Calculated properties

compound; space group; system; theory; result
B6C; R-3m; -; r2SCAN; "hull distance 54 meV per atom; cohesion energy 6.44 eV atom⁻¹; DOS(EF) 0.08 per eV per atom; bare electronic specific heat coefficient γ 1.40 mJ/(mol K²); theoretical density 2.36 g/cm³"
orthorhombic Ca2Ni2Ga; Immm; -; r2SCAN; "hull distance 1 meV per atom; cohesion energy 3.59 eV atom⁻¹; DOS(EF) 0.46 per eV per atom; bare electronic specific heat coefficient γ 5.45 mJ/(mol K²); theoretical density 4.60 g/cm³"
RuCo2Ni; Cm; at 4 GPa; PBEsol+DMFT; Sommerfeld coefficient 33.076 mJ/(mol K²)
monoclinic NaNi(SO4)F·2H2O; P2_1/m; -; r²SCAN+U; "vib. entropy (50 K) 17 J/(mol K); vib. entropy (100 K) 60 J/(mol K); vib. entropy (200 K) 147 J/(mol K); vib. entropy (298 K) 221 J/(mol K); vib. entropy (600 K) 389 J/(mol K); vib. entropy (1000 K) 535 J/(mol K)"
tetragonal CeUZn2Sb2O2; P4mm; -; r2SCAN; "hull distance 50 meV per atom; cohesion energy 4.62 eV atom⁻¹; DOS(EF) 0.07 per eV per atom; bare electronic specific heat coefficient γ 1.20 mJ/(mol K²); theoretical density 7.90 g/cm³; formation enthalpy with spin-orbit coupling -1.707 eV atom⁻¹"
orthorhombic copper(I) sulfate (Cu2SO4); Fddd; -; r²SCAN+rVV10; "isochoric heat capacity CV at T = 50 K 37.8 J/(mol K); isochoric heat capacity CV at T = 100 K 67.9 J/(mol K); isochoric heat capacity CV at T = 200 K 100.8 J/(mol K); isochoric heat capacity CV at T = 298 K 121.8 J/(mol K); isochoric heat capacity CV at T = 600 K 153.3 J/(mol K); isochoric heat capacity CV at T = 1000 K 165.9 J/(mol K)"
orthorhombic ScNi; Cmcm; -; r2SCAN; "hull distance 27 meV per atom; cohesion energy 4.78 eV atom⁻¹; DOS(EF) 0.72 per eV per atom; bare electronic specific heat coefficient γ 3.42 mJ/(mol K²); theoretical density 5.28 g/cm³"
tetragonal CoPt4; I4/m; -; PBEsol+DMFT; Sommerfeld coefficient 64.75 mJ/(mol K²)
hexagonal CuAgZn6; P-6m2; -; r2SCAN; "hull distance 17 meV per atom; cohesion energy 2.00 eV atom⁻¹; DOS(EF) 0.21 per eV per atom; bare electronic specific heat coefficient γ 3.84 mJ/(mol K²); theoretical density 8.37 g/cm³"
Ba2NiZn; R3m; -; PBEsol+DMFT at 600 K with a fixed double counting; "percentage of magnetic-ion-derived states at the poorer edge of the DMFT gap Eg, reported as 0 if Eg is zero or set by a wide band 0.00 %; electronic heat capacity coefficient by DMFT 5.2 mJ/(mol K²)"
CeRuAsO; P4/nmm; -; r2SCAN; "hull distance 0.0 meV per atom; cohesion energy 6.05 eV atom⁻¹; DOS(EF) 0.60 per eV per atom; bare electronic specific heat coefficient γ 5.64 mJ/(mol K²); theoretical density 8.02 g/cm³"
monoclinic Ba4PtAg2; C2/m; -; r2SCAN; "hull distance 26 meV per atom; cohesion energy 3.23 eV atom⁻¹; DOS(EF) 0.57 per eV per atom; bare electronic specific heat coefficient γ 9.38 mJ/(mol K²); theoretical density 5.69 g/cm³; formation enthalpy with spin-orbit coupling -0.414 eV atom⁻¹"
Mg14FeZn; P-6m2; -; r2SCAN; "hull distance 88 meV per atom; cohesion energy 1.81 eV atom⁻¹; DOS(EF) 0.46 per eV per atom; bare electronic specific heat coefficient γ 17.1 mJ/(mol K²); theoretical density 2.29 g/cm³"
orthorhombic AgMgIn2Te4; Fmm2; -; r²SCAN+rVV10; "hull distance 90 meV per atom; cohesion energy 2.98 eV atom⁻¹; DOS(EF) 0.18 per eV per atom; bare electronic specific heat coefficient γ 3.44 mJ/(mol K²); theoretical density 5.31 g/cm³; formation enthalpy with spin-orbit coupling -0.434 eV atom⁻¹"
tetragonal Mg4MnTe5; I-4; -; r²SCAN+rVV10; "vib. entropy (50 K) 71 J/(mol K); vib. entropy (100 K) 161 J/(mol K); vib. entropy (200 K) 296 J/(mol K); vib. entropy (298 K) 387 J/(mol K); vib. entropy (600 K) 556 J/(mol K); vib. entropy (1000 K) 683 J/(mol K)"
orthorhombic Na3PtH4; Cmcm; -; r2SCAN; "hull distance 5 meV per atom; cohesion energy 2.67 eV atom⁻¹; DOS(EF) 0.10 per eV per atom; bare electronic specific heat coefficient γ 1.92 mJ/(mol K²); theoretical density 3.93 g/cm³; formation enthalpy with spin-orbit coupling -0.383 eV atom⁻¹"
monoclinic CrCoP2; P2_1/m; -; r2SCAN; "hull distance 58 meV per atom; cohesion energy 4.23 eV atom⁻¹; DOS(EF) 0.54 per eV per atom; bare electronic specific heat coefficient γ 5.08 mJ/(mol K²); theoretical density 5.55 g/cm³"
hexagonal Ho3Rh2In4; P-6; temperature: 300; self-consistent phonons (a learned potential corrected by r²SCAN+rVV10, on DFT's structure as the potential relaxed it when warm); "vibrational entropy at 300 K from SCPH with an r2SCAN-corrected machine-learning potential 381.6 J/(mol K); SCPH stabilisation temperature with a machine-learned force field corrected to the r2SCAN level 0.0 K; anharmonicity measure σ^A at 300 K without zero-point motion (SCPH, r2SCAN-corrected potential) 0.21"
hexagonal Zr2Mn12P7; P-6; -; r2SCAN; "hull distance 0.0 meV per atom; cohesion energy 4.26 eV atom⁻¹; DOS(EF) 0.36 per eV per atom; bare electronic specific heat coefficient γ 18.1 mJ/(mol K²); theoretical density 6.40 g/cm³"
monoclinic Zr2PdSi2; C2/m; -; PBEsol+DMFT; Sommerfeld coefficient 5.360 mJ/(mol K²)
rhombohedral Mg3TaRh4; R-3m; -; r2SCAN; "hull distance 0.0 meV per atom; cohesion energy 5.01 eV atom⁻¹; DOS(EF) 0.26 per eV per atom; bare electronic specific heat coefficient γ 4.88 mJ/(mol K²); theoretical density 9.22 g/cm³; formation enthalpy with spin-orbit coupling -0.658 eV atom⁻¹"
orthorhombic RbEuSiS4; P2_12_12_1; -; r²SCAN+rVV10; "isochoric heat capacity CV at T = 50 K 54.6 J/(mol K); isochoric heat capacity CV at T = 100 K 100.1 J/(mol K); isochoric heat capacity CV at T = 200 K 140.0 J/(mol K); isochoric heat capacity CV at T = 298 K 156.1 J/(mol K); isochoric heat capacity CV at T = 600 K 169.4 J/(mol K); isochoric heat capacity CV at T = 1000 K 172.9 J/(mol K)"
CaCu5-type YNi5; -; -; r2SCAN; "isochoric heat capacity CV at T = 50 K 32.4 J/(mol K); isochoric heat capacity CV at T = 100 K 86.4 J/(mol K); isochoric heat capacity CV at T = 200 K 127.8 J/(mol K); isochoric heat capacity CV at T = 298 K 139.2 J/(mol K); isochoric heat capacity CV at T = 600 K 147.0 J/(mol K); isochoric heat capacity CV at T = 1000 K 148.8 J/(mol K)"
trigonal MgLaCuP2; P3m1; -; r2SCAN; "lowest q = 0 optical phonon frequency ν_opt (minus sign if imaginary) 102.6 cm⁻¹; orientation-averaged linear thermal expansion coefficient αL(300 K) 13.72 ppm/K; α⊥c(300 K) 13.78 ppm/K; CTE ∥ c at 300 K 13.61 ppm/K; average Grüneisen parameter at 300 K 1.808; isobaric heat capacity at 300 K 116.70 J/(mol K)"
hexagonal Zr2TeI2; P6_3/mmc; -; r²SCAN+rVV10, harmonic, at constant volume; harmonic heat capacity at 298 K by r2SCAN 119.5 J/(mol K)
Ag13Zn3; Amm2; -; r2SCAN; "hull distance 14 meV per atom; cohesion energy 2.61 eV atom⁻¹; DOS(EF) 0.26 per eV per atom; bare electronic specific heat coefficient γ 9.8 mJ/(mol K²); theoretical density 9.94 g/cm³"
tetragonal Ba2Ca2SbAsO; I4mm; -; r²SCAN+rVV10; "vib. entropy (50 K) 35.0 J/(mol K); vib. entropy (100 K) 100.1 J/(mol K); vib. entropy (200 K) 197.4 J/(mol K); vib. entropy (298 K) 261.8 J/(mol K); vib. entropy (600 K) 380.1 J/(mol K); vib. entropy (1000 K) 468.3 J/(mol K)"
Ca2NBr; R-3m; -; PET-OMAD-S (machine-learned potential); "orientation-averaged linear thermal expansion coefficient αL(300 K) 16.75 ppm/K; average Grüneisen parameter at 300 K 1.527; isobaric heat capacity at 300 K 92.16 J/(mol K); 298.15 K entropy 115.68 J/(mol K)"
YPt2; Fd-3m; -; r2SCAN; "hull distance 45 meV per atom; cohesion energy 6.33 eV atom⁻¹; DOS(EF) 0.45 per eV per atom; bare electronic specific heat coefficient γ 3.21 mJ/(mol K²); theoretical density 14.23 g/cm³; formation enthalpy with spin-orbit coupling -1.157 eV atom⁻¹"
monoclinic Ti3Se4; C2/m; uniaxially strained by +0.75% along [001]; PBEsol+DMFT; Sommerfeld coefficient 22.897 mJ/(mol K²)
monoclinic Na3ScCl6; P2_1/c; -; r2SCAN; "isochoric heat capacity CV at T = 50 K 87 J/(mol K); isochoric heat capacity CV at T = 100 K 168 J/(mol K); isochoric heat capacity CV at T = 200 K 222 J/(mol K); isochoric heat capacity CV at T = 298 K 236 J/(mol K); isochoric heat capacity CV at T = 600 K 246 J/(mol K); isochoric heat capacity CV at T = 1000 K 248 J/(mol K)"
monoclinic CsAgPuSeS2; P2_1/m; -; r²SCAN+rVV10; "hull distance 23 meV per atom; cohesion energy 4.13 eV atom⁻¹; DOS(EF) 0.27 per eV per atom; bare electronic specific heat coefficient γ 3.78 mJ/(mol K²); theoretical density 5.99 g/cm³; formation enthalpy with spin-orbit coupling -1.395 eV atom⁻¹"